Within DFT-r2SCAN, the Fe-Ni-Pd compound Fe2NiPd (P4/nmm) (remark: another spin order may be lower) is found to have a net magnetic moment of 7.16 μB/formula unit.
Within r2SCAN+U, ZnCoW2O8 (P2) is found to have a net magnetic moment of 0.00 μB/formula unit.
As2MnNiO6 (R3m) was studied in WC (remark: another spin order may be lower), where its net magnetic moment equals 5.0 μB/formula unit.
the Co-Ni-In compound CoNi5In2 (I4/mmm) was studied in WC (remark: another spin order may be lower), where its net magnetic moment equals 2.62 μB/formula unit.
lithium iridium hydride (Li3IrH2) (P-3m1) was studied in DFT-r2SCAN, where its net magnetic moment equals 0.00 μB/formula unit.
scheelite-type O4SiZr was studied in DFT-HSE06, where its net magnetic moment equals 0.00 μB/formula unit.
Within r2SCAN+rVV10, magnesium hafnium titanium oxide (Mg2HfTiO6) (R3) is found to have a net magnetic moment of 0.00 μB/formula unit.
lithium vanadium fluoride (LiVF3) (P6322) was studied in r2SCAN+U, where its net magnetic moment equals 0.00 μB/formula unit.
strontium lanthanum scandium arsenide (Sr3LaScAs4) (Pnma) was studied in DFT-r2SCAN, where its net magnetic moment equals 0.00 μB/formula unit.